Fe3Pb4 (C2/m, monoclinic)
functional: DFT-PBEsol
net moment: 0.00 μB/formula unit

Cs4CdFeF8 (Cmmm, orthorhombic)
functional: DFT (LDA)
remark: another spin order may be lower
magnetic moment per formula unit: 4.00 μB

B44C3 (P1, triclinic)
functional: DFT-r2SCAN
magnetic moment: 0.00 μB/formula unit

Cs5AuBi2 (I4/mcm, tetragonal)
functional: r²SCAN+rVV10
magnetic moment: 0.00 μB per formula unit

Pb2HgBr6 (P-1, triclinic)
functional: optB86b-vdW
M_tot: 0.00 μB per formula unit

CaEuOTe (P4/nmm, tetragonal)
functional: DFT-r2SCAN
remark: the magnetic order is undecided
net magnetic moment: 7.0 μB/formula unit

trirhenium nonaiodide (R-3m, rhombohedral)
functional: DFT-r2SCAN
net magnetic moment per f.u.: 0.00 μB

Fe3Pt2Ni (C2/m, monoclinic)
functional: BLYP
total magnetic moment: 9.70 μB per formula unit

ZnBe3Mo4N8 (R3m)
functional: DFT-PBEsol
net magnetic moment: 0.00 μB per formula unit

Sc2MnCdC (P4/mmm, tetragonal)
functional: DFT-HSE06
M_tot: 0.00 μB per formula unit

CsCdP (P-6m2)
functional: DFT-r2SCAN
total spin moment: 0.00 μB per formula unit

GdCuS2 (P2_1/c, monoclinic)
functional: DFT-HSE06
remark: other calculations of this phase find no net moment
net moment: 7.0 μB/formula unit

beryllium silicon nitride (Pmc2_1, orthorhombic)
functional: DFT-r2SCAN
total magnetic moment per formula unit: 0.00 μB

ZnNi2F6 (P42/mnm)
functional: DFT-r2SCAN
net magnetic moment per f.u.: 0.00 μB

PtAlCrSe4 (P3m1, trigonal)
functional: r²SCAN+rVV10
remark: the magnetic order is undecided
total spin moment: 2.98 μB/formula unit

Ca3Ni2 (C2/m, monoclinic)
functional: DFT-r2SCAN
magnetic moment: 0.00 μB/formula unit

LaNdIn2O2 (Imma, orthorhombic)
functional: DFT-PBEsol
remark: another spin order may be lower
magnetic moment per formula unit: 3.26 μB

Bi2VO4 (P2_1/c, monoclinic)
functional: r²SCAN+U+rVV10
remark: the magnetic order is undecided
net moment: 1.45 μB/formula unit

RbNbSe2 (Pnma, orthorhombic)
functional: r²SCAN+rVV10
total magnetic moment: 0.00 μB/formula unit

CaInSbTe (P3m1, trigonal)
functional: r²SCAN+rVV10
net moment per formula unit: 0.00 μB

NaGdPd2F8 (I422, tetragonal)
functional: DFT-r2SCAN
remark: the magnetic order is undecided
magnetic moment: 7.00 μB per formula unit

Cs2CuInCl6 (I4/mmm, tetragonal)
functional: r²SCAN+rVV10
magnetic moment: 0.00 μB per formula unit

Sc2Rh3Ga (P-3m1, trigonal)
functional: DFT-r2SCAN
magnetic moment: 0.00 μB per formula unit

BeSi4O9 (Ccc2)
functional: DFT-r2SCAN
total magnetic moment: 0.00 μB per formula unit

Mn2Zr2CGe2 (I4/mmm)
functional: DFT-PBEsol
remark: other calculations of this phase find no net moment
net magnetic moment per f.u.: 2.10 μB

PmCd2Sn (P4/mmm)
functional: DFT-r2SCAN
remark: 4f moments left out
magnetic moment per formula unit: 0.00 μB

Ni5Al4Sn2 (P-3m1, trigonal)
functional: DFT-r2SCAN
total spin moment: 0.00 μB per formula unit

SnGeSi2 (P-1, triclinic)
functional: DFT-r2SCAN
magnetic moment per formula unit: 0.00 μB

ZnMnSn (P4/nmm, tetragonal)
functional: PBEsol+SOC
remark: not the ground state
net moment per formula unit: 2.86 μB

Cu9Sn6Sb2 (P-3m1, trigonal)
functional: r²SCAN+rVV10
total spin moment: 0.00 μB per formula unit

Ti4TaMn5 (P4/mmm, tetragonal)
functional: DFT-r2SCAN
total spin moment: 3.78 μB per formula unit

Zr5PS4 (Immm, orthorhombic)
functional: DFT-r2SCAN
total magnetic moment: 0.00 μB per formula unit